DFT results

compound & symmetry & method & result & experiment \\
\hline
Bi$_2$PtLi$_5$ & P-4m2, No. 115 & r²SCAN & crystallographic density D$_x$ 7.45 g/cm^3; formation energy with respect to competing phases 53 meV atom⁻¹; atomization energy per atom 2.81 eV/atom; DOS at the Fermi level 0.26 per eV per atom & - \\
ZnNi$_8$ & I4/mmm, No. 139 & r²SCAN & crystallographic density D$_x$ 9.22 g/cm^3; formation energy with respect to competing phases 22 meV atom⁻¹; atomization energy per atom 4.33 eV/atom; DOS at the Fermi level 1.10 per eV per atom & - \\
AgLiO & I4/mmm, No. 139 & r2SCAN+rVV10 & crystallographic density D$_x$ 5.58 g/cm^3; formation energy with respect to competing phases 9 meV atom⁻¹; atomization energy per atom 3.67 eV/atom & - \\
Li$_4$HI$_3$ & Pm-3m, No. 221 & GGA-PBEsol & crystallographic density D$_x$ 3.666 g/cm^3; mean NN distance 2.851 angstrom; cell parameter a 5.703 angstrom; mean interatomic distance between hydrogen and its 6 nearest neighbouring atoms 2.851 angstrom; mean interatomic distance between iodine and its 6 nearest neighbouring atoms 2.851 angstrom & - \\
AlNi$_4$Mn$_2$Mg & P4/mmm, No. 123 & r²SCAN & crystallographic density D$_x$ 6.59 g/cm^3; formation energy with respect to competing phases 36 meV atom⁻¹; atomization energy per atom 4.13 eV/atom; DOS at the Fermi level 0.42 per eV per atom & - \\
Y2C3 & I-43d & r²SCAN & crystallographic density D$_x$ 5.07 g/cm^3; formation energy with respect to competing phases 70 meV atom⁻¹; atomization energy per atom 6.61 eV/atom; DOS at the Fermi level 0.24 per eV per atom & density 5.09 g/cm³ (Pu2C3 type, X-ray density; prepared at 70 kbar, 1300 C, X-ray diffraction) \\
Li$_6$SiS$_4$I$_2$ & P2$_1$, No. 4 & r²SCAN & crystallographic density D$_x$ 2.65 g/cm^3; formation energy with respect to competing phases 48 meV atom⁻¹; atomization energy per atom 3.50 eV/atom & - \\
NaHfON & R3m & r²SCAN & crystallographic density D$_x$ 7.67 g/cm^3; atomization energy per atom 5.98 eV/atom & - \\